At the r²SCAN shifted to the HSE06 gap level, Ag$_{4}$TeO$_{5}$ [#15] shows a computed excess of the optical onset over the energy gap of 0.18 eV, a lowest photon energy with direct absorption coefficient α$_{dir}$ ≥ 10 μm⁻¹ of 2.77 eV, an optical absorption coefficient for vertical transitions at a wavelength of 589 nm of 6.1 per μm and a η$_{max}$ of an ideal 0.5 μm thick solar cell (direct transitions only) of 26.1 %.
At the r²SCAN+rVV10 shifted to the HSE06 gap level, HgAgCl$_{4}$ [#14] shows a computed excess of the optical onset over the energy gap of 0.21 eV, a lowest photon energy with direct absorption coefficient α$_{dir}$ ≥ 10 μm⁻¹ of 1.56 eV, an optical absorption coefficient for vertical transitions at a wavelength of 589 nm of 2.2 per μm and a η$_{max}$ of an ideal 0.5 μm thick solar cell (direct transitions only) of 25.5 %.
According to r²SCAN+rVV10 shifted to the HSE06 gap, C$_{8}$H$_{5}$NiS$_{5}$ [#4] has a computed excess of the optical onset over the energy gap of 0.03 eV, a lowest photon energy with direct absorption coefficient α$_{dir}$ ≥ 10 μm⁻¹ of 1.42 eV and a η$_{max}$ of an ideal 0.5 μm thick solar cell (direct transitions only) of 27.6 %.
According to r²SCAN shifted to the HSE06 gap, TaCr$_{2}$Ba$_{4}$S$_{9}$ [#150] has a computed excess of the optical onset over the energy gap of 0.52 eV, a lowest photon energy with direct absorption coefficient α$_{dir}$ ≥ 10 μm⁻¹ of 1.79 eV, an optical absorption coefficient for vertical transitions at a wavelength of 589 nm of 7.5 per μm and a η$_{max}$ of an ideal 0.5 μm thick solar cell (direct transitions only) of 19.0 %.